{"compound": "Co2VTa3", "space_group": "Fmm2", "method": "r2SCAN", "enthalpy of formation [eV/atom]": -0.1}